Simulation summary

Calculations on a dilute Pd solute in IrSn4 [P3121] with DFT (r2SCAN) (remark: it replaces Ir; with a chemical potential of -0.89 eV for the replaced atom) yield a heat of solution from its element of -0.70 eV. Calculations on N on the O site (N_O) in Zn4P6ON12 [I-43m, cubic] with DD-RSH-CAM (remark: further charges may be stable) yield a transition level above valence band (0/-1) of 1.55 eV and a transition level below conduction band (0/-1) of 4.14 eV. With r2SCAN + spin-orbit coupling, we obtain for LuICl2 [C2/m, monoclinic] a valence spin splitting of 0.00 meV, a valence spin splitting coefficient α of 0.00 eV Å, a conduction spin splitting of 0.00 meV and a conduction spin splitting coefficient α of 0.00 eV Å. With DFT (r2SCAN), we obtain for PdAg2S [Cmcm] a reflectance (450 nm) of 40 %, a reflectance (550 nm) of 39 %, a reflectance (633 nm) of 37 % and a reflectance (650 nm) of 37 %. Calculations on Cu5SbAs2Se8 [P1, triclinic] (distant pair) with hybrid DFT (HSE06) yield a density of states within about 0.4 eV of the Fermi level of 0.330 states/eV per atom. With r2SCAN+rVV10 and r2SCAN, we obtain for Ag3VSe2S2 [Cmm2] an elastic constant (C44) of 5.0 GPa, an elastic constant (C55) of 4.1 GPa and an elastic constant (C66) of 17.5 GPa. Calculations on La2Pd4Al3Sn [P-4m2, tetragonal] with DFT (r2SCAN) yield a states at Fermi level with spin-orbit coupling of 0.61 per eV per atom. Calculations on amorphous In26.6Zn7.4Ga4.5Si2.5O59 with r2SCAN+rVV10 (remark: a learned potential made the glass) yield a Cahill-Pohl minimum thermal conductivity at 300 K of 0.92 W/(m K), a Cahill-Pohl minimum thermal conductivity at high temperature of 1.0 W/(m K), a longitudinal speed of sound of 5.07 km/s and a transverse speed of sound of 2.49 km/s. With DFT (r2SCAN), we obtain for In3PTe3 [Pmn21, orthorhombic] a formation energy of -0.4 eV per atom. Calculations on Ca2CuZn3Ga4 [P-4m2, tetragonal] with DFT (r2SCAN) yield an absorption of a small sphere in water (400 to 700 nm) of 19 μm²/μm³ and an absorption of a small sphere in water (700 to 1350 nm) of 5.0 μm²/μm³. Calculations on SrCa7Mn7TiO24 [R3m] with r2SCAN+U yield a mean Bader charge (Sr) of 1.62 e, a mean Bader charge (Ca) of 1.63 e, a mean Bader charge (Mn) of 2.05 e, a mean Bader charge (Ti) of 2.37 e and a mean Bader charge (O) of -1.24 e. Calculations on Sr5Ag3 [I4/mcm, tetragonal] with DFT (r2SCAN) yield a resistivity times mean free path along worst axis of 36.6 ×10⁻¹⁶ Ω m². With SCAN, we obtain for wolframite-type magnesium wolframate [P2/c, monoclinic] (under uniaxial strain of -0.5% in the [010] direction) an energy relative to the unstrained cell of 0.185 meV/atom and a uniaxial stress, positive in tension of -0.921 GPa. With hybrid DFT (HSE06), we obtain for Zn2GeSe4 [I-42m, tetragonal] a calculated band gap of 2.5 eV. With LDA+U, we obtain for Ca6AlFeO2 [Fm-3m] a density of states within about 0.4 eV of the Fermi level of 0.952 states/eV per atom, a spin polarisation near the Fermi level of -38.72 % and a largest spin moment on one atom of 3.205 μB. With hybrid DFT (HSE06), we obtain for C10H6N2O2 [P-1] a calculated least direct gap of 2.69 eV and a calculated band gap with spin-orbit coupling of 2.64 eV.